tetragonal Ti₄WGa₃ [#139] by DFT (r2SCAN) -> unscreened plasma energy of free electrons 2.40 eV, least unscreened plasma energy over polarisations 2.25 eV, lowest plasmon 17.55 eV, sunlight absorbed by an opaque piece 46 %, daylight through a 10 nm film 18 %, width of hyperbolic range 0.00 eV
(100) orthorhombic Mg₁₃Cd₄In₂Te₁₈ surface [#25] by DFT (r2SCAN) -> surface energy 0.2 J/m2
(012) pyroxene-type BiGaO₃ surface, terminated by 2 O, with BiGa beneath by DFT (r2SCAN) -> tensile surface stress averaged over directions 0.0 N/m
(110) tetragonal Sc₃CoZn₂ surface [#123], d_slab = 9.0 Å by HISS -> density of states within about 0.2 eV of the Fermi level 0.394 states/eV per atom, spin polarisation near the Fermi level 16.14 %, largest spin moment on one atom 1.729 μB
Mg2HgZn2Se5 [R3m], (11-20) surface, 6.2 Å film by DFT (r2SCAN) -> surface energy 0.4 J/m2
rhombohedral Tl₃Nd₃NpS₈ [#166] by r2SCAN+rVV10 -> distance to the next valence band of its spin 0.12 eV
tetragonal CuAlSnSe₄ [#82] by Boltzmann equation in r2SCAN+rVV10 -> ratio of the best direction's lattice thermal conductivity to the worst's at 300 K by the Boltzmann equation in r2SCAN 1.29, lattice thermal conductivity in its worst direction at 300 K by the Boltzmann equation in r2SCAN 4.62 W/(m K), mean width of the phonons, as a share of their frequency, in r2SCAN with dispersion forces at 300 K 1.3 %, mean lattice thermal conductivity at 300 K by the Boltzmann equation in r2SCAN 5.07 W/(m K)
amorphous 50.3TiO₂-17Nb₂O₅-32.7SiO₂ (mol%) by r2SCAN+rVV10 (remark: a learned potential made the glass) -> harmonic heat capacity (500 K) 0.744 J/(g K), harmonic heat capacity (600 K) 0.778 J/(g K)
orthorhombic strontium niobium oxynitride [#46], electrons in the conduction band by r2SCAN with spin–orbit coupling (remark: The undoped crystal's own electrons and holes change the coefficient by 10 μV/K or more up to 10¹⁸ per cm³ at 900 K, and the second set's often at heavier doping and lower temperature too. Those values hang on the gap, and on giving electrons and holes the same relaxation time. r2SCAN usually makes a gap too narrow. HSE06 gives these bands a gap of 1.37 eV) -> highest power factor over relaxation time (300 K) 9.6 ×10¹⁰ W/(m K² s), highest power factor over relaxation time (600 K) 24 ×10¹⁰ W/(m K² s), highest power factor over relaxation time (900 K) 49 ×10¹⁰ W/(m K² s)
(010) orthorhombic Zr₂Ta₃Ge₄ surface [#62] by DFT (r2SCAN) -> work function 4.6 eV
tetragonal K₂SeI₂Br₄ [#87] by r2SCAN+rVV10 -> hole mass (in the ab plane) 3.2 m_e, hole mass (along c) 0.81 m_e
amorphous Si₀.₆Sr₀.₄O₁.₆/gallium nitride gate stack by r2SCAN with hybrid band edges (remark: a learned potential made the glass; this method failed a lab check: barrier for electrons) -> electron barrier 2.65 eV
triclinic KGeH₂F₈ [#2] by DFT (r2SCAN) -> energy above hull 64 meV/atom, cohesive energy 3.53 eV/atom, density 2.76 g/cm³
β-boron oxide [#36] by DFT (r2SCAN) -> electron Frohlich coupling 1.39, electron polaron binding 220 meV, electron polaron mass 0.82 m_e, hole Frohlich coupling 3.64, mean longitudinal polar phonon 154 meV
orthorhombic ordered MgTe₀.₇₅S₀.₂₅ [#31] by r2SCAN+rVV10 -> computed least direct gap 3.08 eV, computed band gap with spin-orbit coupling 2.89 eV
tetragonal DyRhIn₅ [#123] by DFT (r2SCAN) -> plasma energy 4.9 eV, root mean square Fermi speed 0.82 ×10⁶ m/s, coupling weighted logarithmic mean phonon energy 11 meV, coupling weighted root mean square phonon energy 13 meV, lambda times mean square phonon energy 50 meV², phonon energy below which half of lambda lies 11 meV